DFT results

Crystal & Space group & System & Functional & Remark & Result \\
\hline
ZnSiP₂ & No. 33 & uniaxially strained by -0.75% along [100] & MACE-MPA-0 (machine-learned potential) & - & total energy per atom referenced to zero strain 0.364 meV per atom; uniaxial stress (+ tensile, − compressive) -0.794 GPa \\
ferroelectric TaLiO₃ & - & uniaxially strained by +1.5% along [0001] & r²SCAN & - & total energy per atom referenced to zero strain 1.734 meV per atom; uniaxial stress (+ tensile, − compressive) 3.539 GPa \\
Al₈Cu₃Ru & No. 21 & +3.6% biaxial strain in (010), no Poisson relaxation & GGA-PBEsol & doubtful & total energy per atom referenced to zero strain 26.43 meV per atom \\
MgB₂GeO₆ & No. 148 & biaxially strained by +1.5% in the (112̄0) plane & MACE-MPA-0 (machine-learned potential) & - & total energy per atom referenced to zero strain 4.123 meV per atom; average in-plane stress (tensile positive) 4.707 GPa \\
ordered Mg₀.₅Hg₀.₅Se₀.₇₅Te₀.₂₅ & No. 156 & biaxially strained by +2% in the (0001) plane & r2SCAN+D4 & - & total energy per atom referenced to zero strain 5.581 meV per atom; average in-plane stress (tensile positive) 1.537 GPa \\
MgBeSn2P2As2 & P1 & +3% biaxial strain in the (001) plane, other dimensions held & r²SCAN & - & total energy per atom referenced to zero strain 17.76 meV per atom; average in-plane stress (tensile positive) 3.781 GPa \\
PdNa₂C₂ & No. 164 & uniaxially strained by -2.4% along [0001] & PET-MAD-S 1.6+D3(BJ) (machine-learned potential) & - & total energy per atom referenced to zero strain 12.38 meV per atom; uniaxial stress (+ tensile, − compressive) -9.860 GPa \\
double perovskite NbAlSr₂O₆ & - & biaxially strained by +1.5% in the (111) plane & PET-OMat-S (machine-learned potential) & - & total energy per atom referenced to zero strain 5.836 meV per atom; average in-plane stress (tensile positive) 5.006 GPa \\
AlCuPt₂ & No. 10 & uniaxially strained by +2% along [001] & EAM (force field) & doubtful: it relaxed to a cell whose proportions differ from the given one's by over 8% & total energy per atom referenced to zero strain 3.053 meV per atom; uniaxial stress (+ tensile, − compressive) 3.486 GPa \\
InScSi₂O₇ & No. 74 & biaxially strained by -2% in the (001) plane & GGA-PBEsol & - & total energy per atom referenced to zero strain 13.44 meV per atom; average in-plane stress (tensile positive) -11.38 GPa \\
MoP₂ & No. 36 & uniaxially strained by -1.5% along [100] & PET-OMat-S (machine-learned potential) & - & total energy per atom referenced to zero strain 2.188 meV per atom; uniaxial stress (+ tensile, − compressive) -3.246 GPa \\
hexagonal CdS & - & sheared by +1.5% between the [0001] and [11̄00] axes & WC & - & total energy per atom referenced to zero strain 0.263 meV per atom; shear stress 0.224 GPa \\
InAl3PAs3 & Pmm2 & -2% uniaxial strain along [010] & GFN1-xTB (tight binding) & - & total energy per atom referenced to zero strain 1.759 meV per atom; uniaxial stress (+ tensile, − compressive) -1.284 GPa \\
AlBP₂ & No. 160 & uniaxially strained by +1% along [0001] & LDA & - & total energy per atom referenced to zero strain 1.225 meV per atom; uniaxial stress (+ tensile, − compressive) 2.613 GPa \\
orthorhombic LaGaO3 & Pnma & +1.2% shear strain between [100] and [010] & BEEF-vdW & - & total energy per atom referenced to zero strain 0.536 meV per atom; shear stress 1.153 GPa \\
HgZn₂AgMg₂ & No. 12 & biaxially strained by +1.5% in the (001) plane & r²SCAN & doubtful & total energy per atom referenced to zero strain 3.948 meV per atom \\
ordered Hg₀.₅Zn₀.₅S₀.₅Se₀.₅ & No. 160 & biaxially strained by +3% in the (0001) plane & r²SCAN & - & total energy per atom referenced to zero strain 11.00 meV per atom; average in-plane stress (tensile positive) 2.568 GPa \\
Cu₂Ti & No. 63 & uniaxially strained by +0.75% along [001] & EAM (force field) & doubtful: it relaxed to a cell whose proportions differ from the given one's by over 8% & total energy per atom referenced to zero strain 0.264 meV per atom; uniaxial stress (+ tensile, − compressive) 0.829 GPa \\
V & Im-3m & -0.75% uniaxial strain along [111] & MEAM (force field) & - & total energy per atom referenced to zero strain 0.311 meV per atom; uniaxial stress (+ tensile, − compressive) -0.952 GPa \\
HfZnCuLiS₄ & No. 16 & uniaxially strained by -2% along [010] & r²SCAN & - & total energy per atom referenced to zero strain 0.986 meV per atom; uniaxial stress (+ tensile, − compressive) -0.738 GPa \\
BiPbAu & No. 156 & biaxially strained by +1% in the (0001) plane & PET-OMat-S (machine-learned potential) & - & total energy per atom referenced to zero strain 0.597 meV per atom; average in-plane stress (tensile positive) 0.248 GPa \\
Bi₃SbSeTe₅ & No. 160 & biaxially strained by +1% in the (0001) plane & r2SCAN+D3(BJ) & - & total energy per atom referenced to zero strain 1.475 meV per atom; average in-plane stress (tensile positive) 0.709 GPa \\
delafossite AlCuO₂ & No. 166 & +3% [11̄00] uniaxial strain, lateral dimensions fixed & GGA-PBEsol & - & total energy per atom referenced to zero strain 7.090 meV per atom; uniaxial stress (+ tensile, − compressive) 8.234 GPa \\
La₂O₂Se & No. 139 & biaxially strained by -1% in the (001) plane & PET-OMat-S (machine-learned potential) & - & total energy per atom referenced to zero strain 2.448 meV per atom; average in-plane stress (tensile positive) -1.897 GPa \\
C15 NbCo2 & Fd-3m & -1.5% uniaxial strain along [001] & PET-OMat-S (machine-learned potential) & - & total energy per atom referenced to zero strain 2.251 meV per atom; uniaxial stress (+ tensile, − compressive) -3.772 GPa \\
Rb2SeCl4IBr & I4mm & +1.2% biaxial strain in the (110) plane & PBEsol+D3(BJ) & - & total energy per atom referenced to zero strain 0.385 meV per atom; average in-plane stress (tensile positive) 0.357 GPa \\
Li₃Sb & No. 225 & biaxially strained by +3% in the (001) plane & r²SCAN & - & total energy per atom referenced to zero strain 4.442 meV per atom; average in-plane stress (tensile positive) 1.315 GPa \\
CuAuK₂Se₂ & No. 12 & biaxially strained by +0.75% in the (010) plane & r²SCAN & - & total energy per atom referenced to zero strain 0.511 meV per atom; average in-plane stress (tensile positive) 0.429 GPa \\
gamma-GaSe & - & sheared by +1.5% between the [112̄0] and [11̄00] axes & r2SCAN+D3(BJ) & - & total energy per atom referenced to zero strain 0.670 meV per atom; shear stress 0.584 GPa \\
famatinite Cu3SbS4 & I-42m & -0.8% uniaxial strain along [110] & PET-MAD-S 1.6 (machine-learned potential) & - & total energy per atom referenced to zero strain 0.315 meV per atom; uniaxial stress (+ tensile, − compressive) -0.646 GPa \\
LiCa2PSe & P4/mmm & -1.5% biaxial strain in the (001) plane & GGA-PBEsol & - & total energy per atom referenced to zero strain 4.885 meV per atom; average in-plane stress (tensile positive) -2.118 GPa \\
ordered Na₀.₅Li₀.₅BeSb & No. 164 & uniaxially strained by +3.6% along [112̄0] & PET-OMAD-S (machine-learned potential) & - & total energy per atom referenced to zero strain 6.038 meV per atom; uniaxial stress (+ tensile, − compressive) 2.609 GPa \\